Calculated properties

## tetragonal SiGe₃ (space group I4̄2d, #122)
HSE06 results
conventional cell volume: 354.3 Å³
number of atoms in the cell: 16
volume per atom: 22.15 Å³

## Ag4CuCl5 (space group R3m)
MACE-MPA-0 (machine-learned potential) results
unit cell volume (hexagonal axes, Z = 3): 784.3 Å³

## orthorhombic BC₂N (space group Pmm2, #25)
r2SCAN results
unit cell volume (4 atoms): 23.48 Å³

## tetragonal Sr₂MnVO₆ (space group P4/mmm, #123)
PET-OMat-S (machine-learned potential) results
conventional cell volume: 118.7 Å³
number of atoms in the cell: 10
volume per atom: 11.87 Å³

## L21 LuAu₂In
PBEsol results
cell volume V (16 atoms): 315.7 Å³
volume per atom: 19.73 Å³

## tetragonal CuMgZnAlS₄ (space group I4̄, #82)
r2SCAN results
unit-cell volume: 315.2 Å³
number of formula units Z: 2
volume per atom: 19.70 Å³

## tetragonal Sc₂RuZn₂ (space group I4/mmm, #139)
TM results
unit cell volume: 166.8 Å³
number of formula units Z: 2

## MnNiSi (space group Pnma)
r2SCAN results
cell volume: 143.8 Å³
number of formula units Z: 4

## orthorhombic InTaO₂S₂ (space group Cmmm, #65)
PBE results
unit cell volume (Z = 2): 204.3 Å³
volume per atom: 17.03 Å³

## rhombohedral Mg₃InGaO₆ (space group R3m, #160)
r2SCAN results
conventional cell volume (hexagonal axes, 33 atoms): 387.4 Å³

## rhombohedral Cu₂InScO₄ (space group R3̄m, #166)
PBEsol results
volume of the conventional unit cell (hexagonal axes, 24 atoms): 315.2 Å³

## NiC (space group P-3m1)
r²SCAN+rVV10 results
unit cell volume: 301.1 Å³
number of formula units Z: 16